We ran DFT-LDA on tetragonal ordered Rb$_{2}$Te$_{0.5}$Se$_{0.5}$ (P4/mmm, No. 123) and found that its lowest Γ-point phonon frequency excluding acoustic modes (imaginary reported as negative) is 52.89 1/cm, its relative permittivity ε$_{r}$ (electronic contribution, averaged over directions) is 3.590, its long-wavelength index of refraction (isotropic average) is 1.895 and its birefringence Δn (n$_{e}$ − n$_{o}$) is 0.004.

We ran B3LYP on tetragonal RbCl$_{2}$F (P4/mmm, No. 123) (uniaxial strain ∥ [100]: +0.5%) and found that its lowest Γ-point phonon frequency excluding acoustic modes (imaginary reported as negative) is 57.18 1/cm.

When tetragonal GaZn$_{2}$EuSi (I4mm, No. 107) is calculated with HISS, the lowest Γ-point phonon frequency excluding acoustic modes (imaginary reported as negative) is 92.77 1/cm.

When BeCdPb2Bi4 (I-4) is calculated with DFT (PBEsol), the lowest Γ-point phonon frequency excluding acoustic modes (imaginary reported as negative) is 20.12 1/cm.

When monoclinic ordered Ta$_{0.5}$Nb$_{0.5}$PtAu$_{4}$ (C2/m, No. 12) is calculated with DFT (PBEsol), the lowest Γ-point phonon frequency excluding acoustic modes (imaginary reported as negative) is 34.81 1/cm.

When tetragonal tin diselenide (I4/mcm, No. 140) is calculated with r2SCAN meta-GGA, the lowest Γ-point phonon frequency excluding acoustic modes (imaginary reported as negative) is -52.52 1/cm.

When SrCdCu4O6 (Pmm2) (+3.6% biaxial strain in the (001) plane) is calculated with DFT (PBEsol), the lowest Γ-point phonon frequency excluding acoustic modes (imaginary reported as negative) is 52.27 1/cm.

When rhombohedral ordered In$_{0.4}$Al$_{0.6}$As (R3m, No. 160) is calculated with r2SCAN meta-GGA, the lowest Γ-point phonon frequency excluding acoustic modes (imaginary reported as negative) is 37.32 1/cm, the directionally averaged lattice thermal conductivity κ$_{L}$ at room temperature is 22.53 W m-1 K-1, the lattice contribution to the thermal conductivity normal to the c axis at room temperature is 27.04 W m-1 K-1, the lattice contribution to the c-axis thermal conductivity at room temperature is 13.52 W m-1 K-1 and the lattice thermal conductivity (κ$_{xx}$ + κ$_{yy}$ + κ$_{zz}$)/3 at room temperature with one isotope per element is 22.56 W m-1 K-1.